Within DFT-HSE06, CsAs2S4 in No. 2 is found to have a calculated band gap of 2.57 eV.

ScZrCoCu intermetallic in No. 216 was studied in DFT-r2SCAN, where its calculated band gap equals 0.00 eV.

the gold indium bismuth antimonide Au4InBi2Sb in No. 139 was studied in DFT-HSE06, where its calculated band gap equals 0.00 eV.

Within DFT-HSE06, C7H10ClN in No. 29 is found to have a calculated band gap of 5.16 eV.

Rb2LiUCl6 in Fm-3m was studied in DFT-HSE06, where its calculated band gap equals 2.93 eV.

Within DFT-HSE06, TiNb5NiPt intermetallic in No. 25 (+0.75% biaxial strain in the (100) plane) is found to have a calculated band gap of 0.00 eV.

Sb in No. 141 was studied in PBEsol+D3(BJ), where its calculated band gap equals 0.00 eV. Measurements on Sb (amorphous) find a band gap of 0.1 eV.

Within DFT-HSE06, the sodium zinc aluminum selenide NaZn2AlSe4 in No. 40 is found to have a calculated band gap of 1.87 eV.

Within DFT-HSE06, Mg2CdO3 in P-3m1 is found to have a calculated band gap of 3.65 eV.

Within OFR2, Nb2Co3Al intermetallic in No. 123 is found to have a calculated band gap of 0.00 eV.

the calcium beryllium phosphide CaBe2P2 in No. 164 was studied in DFT-HSE06, where its calculated band gap equals 1.38 eV.

Within HSE06+D3(BJ), TaPt2S3Se3 in P3m1 (-0.8% uniaxial strain along [1-100]) is found to have a calculated band gap of 0.00 eV.

Rh2GaSi2 in C2/m was studied in MGGAC, where its calculated band gap equals 0.00 eV.

the molybdenum gallium carbide Mo2GaC in No. 194 (on the lattice of Hf2GaC) was studied in HSEsol, where its calculated band gap equals 0.00 eV. Measurements on unstrained Mo2GaC (MAX phase, P63/mmc) find a band gap of 0 eV (a metal, no gap).

the sodium plutonium bromide NaPu3Br8 in No. 166 was studied in DFT-HSE06, where its calculated band gap equals 0.00 eV.

LaTiCo in P4/nmm was studied in DFT-r2SCAN, where its calculated band gap equals 0.00 eV.

Within DFT-HSE06, CaNbO3 in Pnma is found to have a calculated band gap of 0.00 eV.

Er2Si2O7 in No. 14 was studied in DFT-HSE06 (remark: 4f levels left out), where its calculated band gap equals 6.73 eV.

Within DFT-r2SCAN, ZnSBr2 in No. 5 is found to have a calculated band gap of 2.81 eV.

cubic BaF2 (-2% biaxial strain in the (001) plane) was studied in PBE0, where its calculated band gap equals 9.70 eV. Experiment gives unstrained BaF2 (Fm-3m) a band gap of 10.5 eV.

CsCeBeS4 in P21/m was studied in DFT-HSE06, where its calculated band gap equals 0.00 eV.

Cs3SeS4 in No. 1 was studied in r²SCAN+rVV10, where its calculated band gap equals 1.70 eV.

Within GLLB-SC, the barium sulfide BaS in No. 194 is found to have a calculated band gap of 4.07 eV. When BaS (Fm-3m) is measured, the band gap is 3.78 eV.

Within DFT-HSE06, Cd3SbCl3 in No. 221 (on the lattice of Cd3SbBr3) (remark: doubtful) is found to have a calculated band gap of 0.23 eV.